Simulation summary

When RuCuZnAl (space group Pmmm) is calculated with r2SCAN, the V_zz(Ru) is 2.30 ×10²¹ V/m², the asymmetry parameter η of the Ru EFG tensor is 0.58, the magnitude of C_Q(Ru) is 25.6 MHz, the highest NQR transition frequency for Ru is 7.26 MHz, the V_zz(Cu) is 4.87 ×10²¹ V/m² and the asymmetry parameter η of the Cu EFG tensor is 0.37. We ran r2SCAN on NiB2SiO6 (space group R-3) (remark: doubtful) and found that its directional harmonic mean hole mass ⟨1/m_h*⟩⁻¹ is 4.586 m_e.